Calculated properties

formula; symmetry; functional; remark; result
Hf3CuAl3Si2; P-62m; r²SCAN; -; "unit cell volume 144.9 Å³; number of atoms in the cell 9; volume per atom 16.10 Å³"
CaIn2F8; C2/m; r²SCAN; -; "unit cell volume (22 atoms) 319.0 Å³; volume per atom 14.50 Å³"
fcc Ca; Fm-3m; GGA-PBE; -; "unit cell volume 168.8 Å³; number of atoms in the cell 4"
Al4Se3S; Cm; BEEF-vdW; -; "unit cell volume 418.1 Å³; number of atoms in the cell 16"
RbCuThSeS2; Cmcm; r²SCAN; -; "unit cell volume 670.8 Å³; number of formula units Z 4"
GeBiSbSe4; R3m; PET-OMat-S (machine-learned potential); doubtful: it relaxed to a cell whose proportions differ from the given one's by over 8%; "unit cell volume (hexagonal axes) 542.8 Å³; number of formula units Z 3; volume per atom 25.85 Å³"
Al3In; I4/mmm; DFT-LDA; -; "unit cell volume 145.1 Å³; number of atoms in the cell 8"
BSbO4; P3121; SevenNet-0 (machine-learned potential); -; "unit cell volume 219.7 Å³; number of formula units Z 3"
NaCl-type gallium telluride; -; PBE+D3(BJ); -; "unit cell volume 199.9 Å³; number of atoms in the cell 8; volume per atom 24.99 Å³"
Al2RuPd; Fm-3m; r2SCAN-L; -; "unit cell volume 218.7 Å³; number of formula units Z 4"
indium monotelluride (InTe); R-3m; PET-OMat-S+D3(BJ) (machine-learned potential); -; "unit cell volume (hexagonal axes) 425.0 Å³; number of atoms in the cell 12; volume per atom 35.41 Å³"
tin sesquioxide (Sn2O3); R3m; r²SCAN; -; "unit cell volume (hexagonal axes) 208.4 Å³; number of atoms in the cell 15"
CaIn2Te2S2; C2; r²SCAN; -; "unit cell volume 435.1 Å³; number of atoms in the cell 14"
V3GeC; Cmcm; r²SCAN; -; unit cell volume (Z = 4) 237.8 Å³
Zr2InS4; P2/m; SG4; -; unit cell volume (7 atoms) 169.0 Å³
Li2MgZnAs2; P-4m2; rev-vdW-DF2; -; "unit cell volume 111.8 Å³; number of atoms in the cell 6"
MnPbSb2O8; Cmmm; SevenNet-l3i5 (machine-learned potential); -; unit cell volume (24 atoms) 312.7 Å³
Hg3Be2Te5; R-3m; PET-OMAD-S (machine-learned potential); -; "unit cell volume (hexagonal axes) 708.1 Å³; number of formula units Z 3"
holmium oxybromide (HoOBr); P4/nmm; r2SCAN+rVV10; -; "unit cell volume 118.5 Å³; number of atoms in the cell 6"
bismuth selenobromide (BiSeBr); P21/m; DFT-LDA; -; "unit cell volume 177.7 Å³; number of atoms in the cell 6"
Zn2Mo3O8; P63mc; optB86b-vdW; -; "unit cell volume 287.8 Å³; number of atoms in the cell 26"
La3TiN4; Pmn21; r²SCAN; -; "unit cell volume 299.0 Å³; number of formula units Z 2"
wurtzite-stannite Cu2ZnGeS4; Pmn21; r2SCAN+rVV10; -; unit cell volume (16 atoms) 293.0 Å³
ZrSnSSe3; Cm; optB88-vdW; -; unit cell volume (Z = 2) 311.1 Å³